Simulation summary

- monoclinic sodium actinium yttrium sulfide (Na₂AcYS₄) [P2/m]: r2SCAN+D3(BJ) mean electronic relative permittivity 4.672, long-wavelength refractive index (mean over directions) 2.162
- tetragonal silver gold gallium telluride (AgAuGa₂Te₄) [I4̄]: HSE06 hybrid DFT calculated band gap 0.7 eV
- tetragonal intermetallic Sc₅Co₂PtIn₂ [P4/mbm]: r2SCAN meta-GGA log moment slope with log volume 4.15, hydrostatic bulk modulus 91.6 GPa
- cubic intermetallic TiAgCuSn [F4̄3m], with the lattice vectors of TiRhCuSn: r2SCAN meta-GGA spin polarisation near the Fermi level 26.25 %
- La2Co4B2SiGe [Amm2]: r2SCAN+rVV10 formation energy -0.5 eV per atom
- NaBiCd2F8 [I4/mmm]: r2SCAN meta-GGA electrons per atom (filled shells, F 2p) 5.7, band centre from the valence band top (filled shells, F 2p) -2.54 eV
- orthorhombic strontium calcium selenide (Sr₃CaSe₄) [Cmmm], temp. 300 K: r2SCAN+rVV10 median free path (heat carriers) 37 nm, median speed (heat carriers) 2.2 km/s, median lifetime (heat carriers) 17 ps
- BaZnSb2 [P4/nmm], +2.4% biaxial strain in the (001) plane, other dimensions held: DFT (PBEsol) calculated band gap 0.0 eV
- monoclinic SeOCl₂ [P2₁/c]: HSE06 hybrid DFT calculated band gap 4.3 eV
- Ti3IrCo2 [P4/mmm]: r2SCAN meta-GGA (remark: doubtful) formation energy -0.6 eV per atom
- monoclinic silver copper selenide (AgCuSe) [C2/m]: r2SCAN meta-GGA reflectance (450 nm) 35 %, reflectance (550 nm) 31 %, reflectance (633 nm) 34 %, reflectance (650 nm) 36 %
- tetragonal Zn₂GeSe₄ [I4̄]: r2SCAN meta-GGA strongest infrared line 259 cm-1, strongest infrared line's intensity 347 km/mol, total infrared intensity 1205 km/mol, highest polar longitudinal frequency 299 cm-1
- orthorhombic Bi₃GeS₆ [Cmc2₁]: r2SCAN+rVV10 states at Fermi level with spin-orbit coupling 0.27 per eV per atom
- monoclinic niobium vanadium oxide (NbVO₅) [P2₁/m]: DFT (PBEsol) mean electron effective mass 1.71 electron masses
- rhombohedral zirconium(IV) telluride (ZrTe₂) [R3̄m]: r2SCAN+D3(BJ) volume 32 Å³ per atom
- Cd3BeTe4 [P-43m], Cd on Te's site, in the growth that favours it most: r2SCAN+rVV10 with HSE06 band edges formation energy with Fermi level in mid gap 2.19 eV
- tetragonal La₂PdZnP₂O₂ [P4̄m2]: MACE-MPA-0 (machine-learned potential) lowest optical phonon at the zone centre (negative if imaginary) 58.41 cm⁻¹
- tetragonal intermetallic Ta₃Pd₇Au₂ [I4/mmm]: r2SCAN meta-GGA plasma frequency 3.98 eV, rms Fermi velocity 4.78 ×10⁵ m/s, resistivity times mean free path 16.6 ×10⁻¹⁶ Ω m², lowest plasma frequency 2.47 eV, highest plasma frequency 4.55 eV, resistivity times mean free path along best axis 12.7 ×10⁻¹⁶ Ω m²
- hexagonal rubidium nickel tribromide (RbNiBr₃) [P6₃/mmc]: r2SCAN+U+rVV10 net magnetic moment 0.0 μB per atom
- monoclinic La₄N₂Te₂S [C2/m], p-type conduction: HSE06+SOC highest power factor over relaxation time (with a coefficient of at least 100 microvolt per K, 300 K) 5.3 ×10¹⁰ W/(m K² s)
- tetragonal Ba₂LuO₃F [P4/nmm]: DFT (PBEsol) formation energy -3.3 eV per atom
- monoclinic intermetallic Y₄Ag₃In₂ [C2/m]: r2SCAN meta-GGA width of hyperbolic range 0.00 eV, mean interband ε2 from 800 to 2500 nm 33
- tetragonal intermetallic Ti₂Co₅NiAl₄ [I4/mmm], ε = +1.5% along [001], all other strain components zero: HSE06 hybrid DFT calculated band gap 0.0 eV
- orthorhombic ScCo₂BSi [Fmm2]: HSE06 hybrid DFT volume 11 Å³ per atom